Calculated properties

| formula | symmetry | system | method | remark | result | experimental value |
|---|---|---|---|---|---|---|
| Al4TiO8 | C2/m | Si on Al's site, site 4i at 0.46 0 0.29, in the growth that favours it most | r2SCAN with HSE06 band edges | further charges may be stable; Its formation energy is below zero at every Fermi level, so either the crystal takes up this defect in bulk, or a competing phase that would limit it isn't listed | ΔEf(q = +1) with the Fermi energy at the VBM -3.36 eV | - |
| MgGa2SiN4 | No. 121 | at 600 K | r²SCAN | - | lattice thermal conductivity (κl) along [100] 37 W/mK; b-direction phonon thermal conductivity kph 37 W/mK; κL,c 33 W/mK | - |
| Nb6MnRu | No. 139 | - | r²SCAN | - | free-carrier plasma frequency 4.18 eV; Fermi velocity vF (rms) 4.25 ×10⁵ m/s; resistivity–mean free path product (ρλ) 13.2 ×10⁻¹⁶ Ω m²; smallest intraband plasma frequency 2.89 eV; largest intraband plasma frequency 4.69 eV; resistivity–mean free path product along the best axis 10.7 ×10⁻¹⁶ Ω m² | - |
| BiInO3 | Pnma | - | r²SCAN | - | modulus of elasticity in shear 60 GPa; Young modulus 159 GPa | - |
| hexagonal CuS | - | - | PET-MAD (a learned potential that was trained on r2SCAN), at its own relaxed structure and not DFT's | - | enthalpy of formation -0.27 eV/atom | formation enthalpy = -53 kJ/mol (hexagonal) |
| CdZn3Te4 | No. 25 | - | HSE06 | - | calculated density 5.574 g cm⁻³; average nearest-neighbor distance ⟨dNN⟩ 2.684 Å; lattice constant a 4.410 Å; b 8.846 Å; c lattice constant 6.254 Å; average distance from Te to its 4 nearest neighbors 2.708 Å | - |
| CaLa2VO6 | No. 148 | - | PBEsol | - | wavenumber of the lowest-lying optical phonon at the Brillouin zone centre (negative if imaginary) 92.07 cm⁻¹ | - |
| La2YScO6 | No. 14 | -0.8% biaxial strain in the (001) plane | r²SCAN | - | cell volume per atom 14.2 Å³/atom | - |
| Sc3Te | No. 62 | - | r²SCAN | - | free-carrier plasma frequency 0.77 eV; Fermi velocity vF (rms) 1.35 ×10⁵ m/s; resistivity–mean free path product (ρλ) 122 ×10⁻¹⁶ Ω m²; smallest intraband plasma frequency 0.68 eV; largest intraband plasma frequency 0.92 eV; resistivity–mean free path product along the best axis 89.1 ×10⁻¹⁶ Ω m² | - |
| VRh | Pmma | - | SevenNet-l3i5 (machine-learned potential) | - | wavenumber of the lowest-lying optical phonon at the Brillouin zone centre (negative if imaginary) 29.05 cm⁻¹ | - |
| ScGa2 | I41/amd | - | r²SCAN | - | Sc 3d PDOS at EF (states/eV/Sc atom) 0.85; Ga 4s PDOS at EF (states/eV/Ga atom) 0.040; Ga 4p PDOS at EF (states/eV/Ga atom) 0.29 | - |
| Na5Tm4Si4O16F | No. 82 | - | r²SCAN | - | vibrational free energy F_vib at T = 50 K 73 meV atom⁻¹; vibrational free energy F_vib at T = 100 K 71 meV atom⁻¹; vibrational free energy F_vib at T = 200 K 62 meV atom⁻¹; vibrational free energy F_vib at T = 298 K 45 meV atom⁻¹; vibrational free energy F_vib at T = 600 K -41 meV atom⁻¹; vibrational free energy F_vib at T = 1000 K -210 meV atom⁻¹ | - |